Computed values

With r²SCAN+U, we obtain for Ni2V2O7 (P21/c) (at 600 K) a cubic force at classical thermal amplitudes (% of harmonic) of 21, a percentage share of four-phonon interactions in the scattering of heat-conducting phonons of 7 and an off-diagonal contribution to lattice thermal conductivity in percent of 16. Calculations on Sc3C4 (P4/mnc) (at a temperature of 600 K) with DFT (r2SCAN) yield a cubic force at classical thermal amplitudes (% of harmonic) of 22, a percentage share of four-phonon interactions in the scattering of heat-conducting phonons of 8 and an off-diagonal contribution to lattice thermal conductivity in percent of 20. With r²SCAN+U, we obtain for Ag4Ni3Sb2O10 (C2/m) (at a temperature of 300 K) a cubic force at classical thermal amplitudes (% of harmonic) of 16, a percentage share of four-phonon interactions in the scattering of heat-conducting phonons of 16 and an off-diagonal contribution to lattice thermal conductivity in percent of 3. Calculations on YTiSbO6 (P312) (at a temperature of 300 K) with DFT (r2SCAN) yield a cubic force at classical thermal amplitudes (% of harmonic) of 15, a percentage share of four-phonon interactions in the scattering of heat-conducting phonons of 3 and an off-diagonal contribution to lattice thermal conductivity in percent of 3. Calculations on MgMnTi2O6 (R3) (at a temperature of 600 K) with r²SCAN+U yield a cubic force at classical thermal amplitudes (% of harmonic) of 20, a percentage share of four-phonon interactions in the scattering of heat-conducting phonons of 9 and an off-diagonal contribution to lattice thermal conductivity in percent of 20. With DFT (r2SCAN), we obtain for BaYAgO3 (P21/m) (at a temperature of 300 K) a cubic force at classical thermal amplitudes (% of harmonic) of 19, a percentage share of four-phonon interactions in the scattering of heat-conducting phonons of 10 and an off-diagonal contribution to lattice thermal conductivity in percent of 7. Calculations on D019 MoIr3 (at a temperature of 600 K) with DFT (r2SCAN) yield a cubic force at classical thermal amplitudes (% of harmonic) of 19, a percentage share of four-phonon interactions in the scattering of heat-conducting phonons of 19 and an off-diagonal contribution to lattice thermal conductivity in percent of 3. With DFT (r2SCAN), we obtain for CaAl12O19 (P63mc) (at 600 K) a cubic force at classical thermal amplitudes (% of harmonic) of 16, a percentage share of four-phonon interactions in the scattering of heat-conducting phonons of 15 and an off-diagonal contribution to lattice thermal conductivity in percent of 65. With DFT (r2SCAN), we obtain for In3SnO6 (R-3) (at a temperature of 600 K) a cubic force at classical thermal amplitudes (% of harmonic) of 28, a percentage share of four-phonon interactions in the scattering of heat-conducting phonons of 11 and an off-diagonal contribution to lattice thermal conductivity in percent of 24. With r²SCAN+U, we obtain for rhombohedral perovskite LaCrO3 (at a temperature of 600 K) a cubic force at classical thermal amplitudes (% of harmonic) of 19, a percentage share of four-phonon interactions in the scattering of heat-conducting phonons of 26 and an off-diagonal contribution to lattice thermal conductivity in percent of 27. With r²SCAN+rVV10, we obtain for NbP2S6 (P1) (at a temperature of 300 K) a cubic force at classical thermal amplitudes (% of harmonic) of 17, a percentage share of four-phonon interactions in the scattering of heat-conducting phonons of 6 and an off-diagonal contribution to lattice thermal conductivity in percent of 2. Calculations on Bi3FeO7 (P21) (at 600 K) with r²SCAN+U yield a cubic force at classical thermal amplitudes (% of harmonic) of 22, a percentage share of four-phonon interactions in the scattering of heat-conducting phonons of 13 and an off-diagonal contribution to lattice thermal conductivity in percent of 45. With DFT (r2SCAN), we obtain for HgPdP2O7 (C2/c) (at a temperature of 300 K) a cubic force at classical thermal amplitudes (% of harmonic) of 13. With DFT (r2SCAN), we obtain for YScO2Se (P21/m) (at a temperature of 300 K) a cubic force at classical thermal amplitudes (% of harmonic) of 15, a percentage share of four-phonon interactions in the scattering of heat-conducting phonons of 5 and an off-diagonal contribution to lattice thermal conductivity in percent of 3. Calculations on CaMg2SbAs (P3m1) (at a temperature of 600 K) with r²SCAN+rVV10 yield a cubic force at classical thermal amplitudes (% of harmonic) of 27, a percentage share of four-phonon interactions in the scattering of heat-conducting phonons of 10 and an off-diagonal contribution to lattice thermal conductivity in percent of 5. Calculations on GdBi2AuO6 (P2/m) (at a temperature of 600 K) with DFT (r2SCAN) yield a cubic force at classical thermal amplitudes (% of harmonic) of 22, a percentage share of four-phonon interactions in the scattering of heat-conducting phonons of 12 and an off-diagonal contribution to lattice thermal conductivity in percent of 17.